DFT results

gadolinium nickel oxide (GdNiO3) (R-3c) was studied in hybrid DFT (HSE06), where its calculated band gap equals 0.00 eV.

sodium aluminum sulfide (NaAlS2) (C2) was studied in mTASK, where its mean electron effective mass equals 0.88 m_e.

Al3Sc(111) on NaF(110) (rock salt structure) was studied in r2SCAN+rVV10 with HSE06 band edges, where its electron barrier equals 2.13 eV.

Within DFT (r2SCAN), Ta5NbRu6 intermetallic (Immm) is found to have a plasma frequency of 3.72 eV, a rms Fermi velocity of 3.65 ×10⁵ m/s, a resistivity times mean free path of 14.5 ×10⁻¹⁶ Ω m², a lowest plasma frequency of 3.22 eV, a highest plasma frequency of 4.32 eV and a resistivity times mean free path along best axis of 11.8 ×10⁻¹⁶ Ω m².

Within r2SCAN+rVV10, amorphous silicon aluminum calcium oxynitride (Si0.64Al0.31Ca0.05O1.49N0.203) (remark: a learned potential made the glass) is found to have a density of 2.672 g/cm³, a Young's modulus of 110 GPa, a mean coordination of the cations of 4.20, a mean bond length of 1.755 Å and a formation energy of -2.79 eV/atom.

Within HSE06+D3, mercury beryllium telluride (HgBeTe2) (I-42d) is found to have a calculated least direct gap of 1.91 eV, a calculated band gap with spin-orbit coupling of 1.61 eV, a density of 7.29 g/cm³ and an energy above competing phases of 11 meV/atom.

chalcopyrite MgSnAs2 (I-42d) was studied in an optimally tuned hybrid (PBE-based, with a spin-orbit correction), where its calculated excess of the least direct gap over the band gap, by the optimally tuned hybrid equals 0.00 eV.

Within DFT (r2SCAN), D022 TaGa3 is found to have a states at the Fermi level of 0.16 per eV per atom.

As measured, Mo2B (I4/mcm) has a superconducting temperature of 4.74 K. Mo2B (I4/m) was studied in isotropic Eliashberg theory in PBEsol, where its superconducting temperature by isotropic Eliashberg theory equals 9.4 K.

Pd5Ru intermetallic (Cmmm) was studied in PBEsol+DMFT, where its calculated band gap equals 0.00 eV.

Within DFT (r2SCAN), CaIn2Sn2 (Cmcm) is found to have an interband ε2 (0.5 eV) of 199, an interband ε2 (0.75 eV) of 105, an interband ε2 (1 eV) of 55, an interband ε2 (1.25 eV) of 39, an interband ε2 (1.5 eV) of 35 and an interband ε2 (2 eV) of 20.

The (121) surface of NdNiO3 (Pnma) was studied in DFT (r2SCAN), where its work function equals 5.84 eV.